Simulation summary

Cu2 O10 P2 U1 in C2/m; PBEsol+U+D3(BJ); maximum local spin moment 0.609 Bohr magnetons
Cs2ZnTiS4 in Fddd; r²SCAN+rVV10; number of electrons in occupied 5p states per Cs atom 6.0; VBM-referenced center of mass of the occupied Cs 5p partial DOS -7.35 eV; number of electrons in occupied 3d states per Zn atom 10; VBM-referenced center of mass of the occupied Zn 3d partial DOS -5.88 eV; number of electrons in occupied 3d states per Ti atom 2.7; number of electrons in occupied 3p states per S atom 4.9
amorphous As32Ge18S50; r²SCAN+rVV10 (remark: a learned potential made the glass); ρ 3.32 g/cc
La₃Ir₂Pd₂Si₄ (lanthanum iridium palladium silicide) in Immm; DFT (r2SCAN); atomic volume 19.9 Å3/atom
LaZn₂ intermetallic in P6/mmm; DFT (r2SCAN); 450 nm reflectance 58 %; 550 nm reflectance 63 %; 633 nm reflectance 60 %; 650 nm reflectance 62 %
BaSrCuO3 in C2/m, at 300 K; DFT (r2SCAN); phonon frequency at 50% of cumulative κ_lat (grain size 100 nm) 76 cm-1; phonon frequency at 90% of cumulative κ_lat (grain size 100 nm) 266 cm-1
Mg₃WN₄ (magnesium tungsten nitride) in C2/m, (001)-plane biaxial strain: +0.5%; hybrid DFT (HSE06); calculated VBM–CBM gap 3.06 eV
CsCeCo₂Br₈ (cesium cerium cobalt bromide) in R-3; r²SCAN+U+rVV10; electron density-of-states effective mass 26 m_e; effective density of states in the conduction band at 300 K 3.3e+21 per cm³; separation between the lowest conduction band and the next one of the same spin 0.00 eV; energy offset to the CBM of the other spin channel 0.44 eV; density-of-states mass md* for holes 21 m_e; Nv at 300 K 2.5e+21 per cm³
Ca8In2SiN4 in Ibam; DFT (r2SCAN); number of electrons in occupied 5s states per In atom 1.5; VBM-referenced center of mass of the occupied In 5s partial DOS -5.34 eV; number of electrons in occupied 5p states per In atom 3.5; VBM-referenced center of mass of the occupied In 5p partial DOS -1.18 eV; number of electrons in occupied 3p states per Si atom 1.1; VBM-referenced center of mass of the occupied Si 3p partial DOS -5.16 eV
La₃SnN (lanthanum tin nitride) in P6₃/mmc; r²SCAN+rVV10; ε2 at 3 eV excluding the intraband (Drude) term 9.6; ε2 at 5 eV excluding the intraband (Drude) term 11
As1 F2 N1 in Cmc2₁; rVV10; atomic volume 15.2 Å3/atom
Cd₇ZnTe₈ (cadmium zinc telluride) in F-43m; HSE06 + SOC; intrinsic Seebeck coefficient at 900 K -478 μV K⁻¹
La₂ScAlO₆ (lanthanum scandium aluminum oxide) in P2₁/c, lanthanum vacancy defect (Vac_La); hybrid DFT (HSE06) (remark: further charges may be stable); transition level (+/2-) above Ev 1.00 eV; transition level (+/2-) below Ec 4.90 eV; triple acceptor level (2-/3-) above Ev 1.10 eV; triple acceptor level (2-/3-) below Ec 4.81 eV
SrPd₅(10-10) deposited on KNdS₂(0001), coincidence cell 3; r²SCAN+rVV10 with HSE06 band edges (remark: this method failed a lab check: a barrier's change between two metals on one substrate; 4f levels left out); n-type barrier height 2.77 eV; p-type barrier height 0.300 eV
GaSe₂ (gallium selenide) in P1, at 300 kelvin; r²SCAN+rVV10; phonon frequency at 50% of cumulative κ_lat (grain size 100 nm) 50 cm-1; phonon frequency at 90% of cumulative κ_lat (grain size 100 nm) 100 cm-1
Co2 Ga2 Mn2 Ni1 Rh1 in P-4m2; DFT (r2SCAN); real part of the relative permittivity at 633 nm 9.9; dielectric loss factor ε″ at 633 nm wavelength 23
CdGa4Sb4S in R3m, interstitial N; r²SCAN+rVV10, against HSE06's band edges; EA − EV 0.30 eV; depth of the defect's deepest level from the nearer band edge 0.30 eV
SrZn₅ intermetallic in P6/mmm; DFT (r2SCAN); per-axis rms displacement of Sr atoms from equilibrium at 0 K 0.043 Å; per-axis rms displacement of Zn atoms from equilibrium at 0 K 0.049 Å
Cd1 Cu2 Ge1 Se2 Te2 in Fmm2, temperature: 600, bands: hse06, doping: 19; Boltzmann transport at a constant relaxation time (r²SCAN's bands fitted to HSE06's, with spin-orbit coupling); thermopower at n = 10¹⁹ cm⁻³ and T = 600 K within the constant scattering time approximation -230 μV K⁻¹; electron inertial (conductivity) effective mass at 600 K for n = 10¹⁹ cm⁻³ 0.23 m_e; Fermi surface complexity factor at an electron concentration of 10¹⁹ cm⁻³ and 600 K 1.4; maximum n-type power factor at 600 K (τ = 10 fs) 8.2 μW/(cm K²); n-type PF_max (best axis, 600 K, τ = 10 fs) 10.1 μW/(cm K²); ratio of the maximum n-type power factor along the best axis to the worst-axis power factor at the same carrier concentration and 600 K 1.4
InGa3Al3N7 in R3m; PET-OMAD-S (machine-learned potential); frequency of the lowest Γ-point optical mode (negative values denote imaginary frequencies) 58.65 cm-1; directionally averaged lattice thermal conductivity κL at 300 K 65.51 W/(m·K); in-plane (⊥ c) lattice thermal conductivity at 300 K 82.80 W/(m·K); κL along the c axis at 300 K 30.93 W/(m·K); direction-averaged lattice contribution to the thermal conductivity at 300 K with every element isotopically pure 69.40 W/(m·K)
RbTlSiTe2S in C2/m; r²SCAN+rVV10; formation energy relative to the convex hull 8 meV/atom; cohesive energy Ec 3.39 eV/atom; mass density 4.94 g/cc; heat of formation with spin-orbit effects included -0.687 eV/atom
BaAg₂Ge₂ (barium silver germanide) in I4/mmm; DFT (r2SCAN); ε2 at 3 eV excluding the intraband (Drude) term 10; ε2 at 5 eV excluding the intraband (Drude) term 7.3
YCuGa intermetallic in P6₃/mmc; DFT (r2SCAN); reflectance trough wavelength 440 nm; reflectivity at the dip wavelength 26 %
Sb1 Sc1 Te3 in Pnma; perturbation theory (r²SCAN); optical dielectric constant (AMSET input) 12.8